formula & space group & case & method & γ [mJ/(mol K²)] \\
\hline
Co4Ni & Immm & +1.2% biaxial strain in the (100) plane & PBEsol+DMFT & 85.75 \\